DFT results

1. calcite-type InBO3 (space group R-3c): DFT-PBEsol cell volume V (hexagonal axes, Z = 6) 315.5 Å³
2. hexagonal Gd1 Pt2 Sn1 (space group P63/mmc, #194): r2SCAN+rVV10 unit cell volume (8 atoms) 161.7 Å³
3. tetragonal scheelite BiVO4 (space group I41/a): DFT-r2SCAN unit cell volume (Z = 4) 304.8 Å³
4. orthorhombic Al2 W1 Zn1 (space group Fmmm, #69): DFT-HSE06 volume of the unit cell (16 atoms) 234.5 Å³
5. hexagonal Al1 N1 (space group P-6m2, #187): DFT-PBEsol volume of the conventional unit cell (Z = 1) 17.94 Å³
6. orthorhombic Bi1 Cs2 Li1 O4 (space group Cmc21, #36): DFT-r2SCAN unit cell volume (Z = 4) 682.2 Å³
7. Zr4Ni2N (space group Fd-3m): DFT-r2SCAN conventional cell volume (112 atoms) 1809 Å³
8. monoclinic Hf1 Nb2 Ta1 W4 (space group C2/m, #12): PET-OMat-S (machine-learned potential) cell volume (Z = 2) 278.3 Å³
9. orthorhombic Ca2 O4 Sn1 (space group Pbam, #55): PET-MAD-S 1.6 (machine-learned potential) volume of the unit cell 182.4 Å³, number of formula units Z 2
10. Hf3TaFe4 (space group P4/mmm): DFT-PBEsol volume of the unit cell (8 atoms) 116.8 Å³
11. cubic Heusler Mn3Ga: DFT-PBEsol (remark: not the ground state) unit-cell volume 182.3 Å³, number of atoms in the cell 16
12. trigonal C3 Si3 Sn1 Ti1 (space group P3m1, #156): r2SCAN+rVV10 volume of the conventional unit cell 110.9 Å³, number of atoms in the cell 8